Q: What does harmonic phonons in HSE06 (as a correction to r²SCAN's) give for Li2O2 in #189 (element: Li)?
A: The upper-to-lower edge frequency ratio of the lowest phonon band gap (HSE06, 1 if no gap) is 1.37, the harmonic ZPVE at the HSE06 level is 74.0 meV/atom, the vibrational entropy at 298 K (HSE06) is 61.6 J/(mol K), the HSE06 harmonic constant-volume heat capacity C_V at 298 K is 73.6 J/(mol K), the HSE06 Li-projected mean phonon frequency is 394 1/cm and the HSE06-calculated mean force constant of the lithium sublattice is 69 N/m.
When Li2O2 (P63/mmc) is measured, the heat capacity is 70.6 J/(mol K) (298 K). When Li2O2 (hexagonal, P63/mmc) is measured, the standard entropy is 13.5 cal/(mol K).

Task: estimate the harmonic phonons in HSE06 (as a correction to r²SCAN's) result for TiReTcTe in #129 (element: Te).
Answer: upper-to-lower edge frequency ratio of the lowest phonon band gap (HSE06, 1 if no gap) 1, harmonic ZPVE at the HSE06 level 34.8 meV/atom, vibrational entropy at 298 K (HSE06) 120.0 J/(mol K), HSE06 harmonic constant-volume heat capacity C_V at 298 K 92.8 J/(mol K), HSE06 Te-projected mean phonon frequency 167 1/cm and HSE06-calculated mean force constant of the tellurium sublattice 227 N/m

Q: What does harmonic phonons in HSE06 (as a correction to r²SCAN's) give for KLi2BO3 in Pnma?
A: The upper-to-lower edge frequency ratio of the lowest phonon band gap (HSE06, 1 if no gap) is 1.07, the harmonic ZPVE at the HSE06 level is 86.7 meV/atom, the vibrational entropy at 298 K (HSE06) is 130.2 J/(mol K) and the HSE06 harmonic constant-volume heat capacity C_V at 298 K is 118.3 J/(mol K).

Task: estimate the harmonic phonons in HSE06 (as a correction to r²SCAN's) result for Li2BaHfS4 in #121.
Answer: upper-to-lower edge frequency ratio of the lowest phonon band gap (HSE06, 1 if no gap) 1.04, harmonic ZPVE at the HSE06 level 37.2 meV/atom, vibrational entropy at 298 K (HSE06) 252.8 J/(mol K) and HSE06 harmonic constant-volume heat capacity C_V at 298 K 181.6 J/(mol K)

Q: What does harmonic phonons in HSE06 (as a correction to r²SCAN's) give for reidite (ZrSiO4) in #88?
A: The upper-to-lower edge frequency ratio of the lowest phonon band gap (HSE06, 1 if no gap) is 1.16, the harmonic ZPVE at the HSE06 level is 89.7 meV/atom, the vibrational entropy at 298 K (HSE06) is 78.0 J/(mol K) and the HSE06 harmonic constant-volume heat capacity C_V at 298 K is 97.2 J/(mol K).
As measured, ZrSiO4 (zircon, I41/amd) has a standard entropy of 84 J/(mol K) (298 K) and a heat capacity of 101 J/(mol K) (293 to 323 K).

Task: estimate the harmonic phonons in HSE06 (with PBEsol+U's Born charges) result for Sm2MnRhO6 in P-1 (element: O).
Answer: upper-to-lower edge frequency ratio of the lowest phonon band gap (HSE06, 1 if no gap) 1, harmonic ZPVE at the HSE06 level 63.3 meV/atom, vibrational entropy at 298 K (HSE06) 199 J/(mol K), HSE06 harmonic constant-volume heat capacity C_V at 298 K 195 J/(mol K), O-projected mean phonon frequency ⟨ω⟩ from HSE06 432 1/cm and HSE06-calculated mean force constant of the oxygen sublattice 195 N/m

Task: estimate the harmonic phonons in HSE06 (as a correction to r²SCAN's) result for Ta2Ru4ZnSn in #141 (element: Sn).
Answer: upper-to-lower edge frequency ratio of the lowest phonon band gap (HSE06, 1 if no gap) 1, harmonic ZPVE at the HSE06 level 33.8 meV/atom, vibrational entropy at 298 K (HSE06) 241.6 J/(mol K), HSE06 harmonic constant-volume heat capacity C_V at 298 K 186.4 J/(mol K), HSE06 Sn-projected mean phonon frequency 182 1/cm and HSE06-calculated mean force constant of the tin sublattice 251 N/m